At the r2SCAN+rVV10 level, BeZn3Se2Te2 (Pmm2) shows a unit cell volume (Z = 1) of 190.1 Å³ and a volume per atom of 23.76 Å³.
At the DFT (PBEsol) level, CaAgAs (P$\bar{6}$m2, hexagonal) shows a unit cell volume of 67.11 Å³ and a number of formula units Z of 1.
According to DFT (PBEsol), CsCl-type PtAl has a unit cell volume (Z = 1) of 28.66 Å³ and a volume per atom of 14.33 Å³.
At the DFT (PBEsol) level, BaNbS$_3$ (P6$_3$/mmc, hexagonal) shows a unit cell volume (10 atoms) of 223.9 Å³.
At the DFT-LDA level, MgTe (R$\bar{3}$m, rhombohedral) shows a unit cell volume (hexagonal axes) of 371.3 Å³ and a number of atoms in the cell of 12.
At the r2SCAN+rVV10 level, Fe$_3$PtNi$_4$ (Cmmm, orthorhombic) shows a unit cell volume of 185.7 Å³ and a number of atoms in the cell of 16.
At the DFT (PBEsol) level, SnGe3Se4 (Cm) shows a unit cell volume of 367.4 Å³ and a number of formula units Z of 2.
At the HSE06 hybrid DFT level, RbKH$_2$I$_4$ (I222, orthorhombic) shows a unit cell volume of 606.9 Å³ and a number of atoms in the cell of 16.
According to r2SCAN+U, LiTlCe$_2$Br$_8$ (P2/m, monoclinic) has a unit cell volume of 435.4 Å³ and a number of atoms in the cell of 12.
At the r2SCAN meta-GGA level, ZnIn$_2$SnN$_4$ (Pm, monoclinic) shows a unit cell volume (8 atoms) of 117.1 Å³ and a volume per atom of 14.64 Å³.
According to PBE+U, CsMnHfF$_7$ (Cmcm, orthorhombic) has a unit cell volume of 650.4 Å³ and a number of atoms in the cell of 40.
At the r2SCAN meta-GGA level, ScRu$_3$Sn$_2$ (P$\bar{3}$m1, trigonal) shows a unit cell volume (6 atoms) of 97.32 Å³.
At the r2SCAN+rVV10 level, RbGaTe$_2$ (I4/mcm, tetragonal) shows a unit cell volume of 536.8 Å³ and a number of atoms in the cell of 16.
At the optB86b-vdW level, tsumoite (BiTe) shows a unit cell volume of 416.5 Å³ and a number of atoms in the cell of 12.
According to r2SCAN meta-GGA, BaZn(CO3)2 (R-3) has a unit cell volume (hexagonal axes, Z = 3) of 372.0 Å³.
At the r2SCAN meta-GGA level, half-Heusler TiPtSn (F-43m) shows a unit cell volume (Z = 4) of 237.0 Å³.